| formula | space group | theory | result |
|---|---|---|---|
| B2 AuSc | - | DFT (PBEsol) | volume of the unit cell (Z = 1) 37.80 Å³ |
| CFe2GePr | #63 | DFT (r2SCAN) | volume of the unit cell (Z = 4) 310.4 Å³; volume per atom 15.52 Å³ |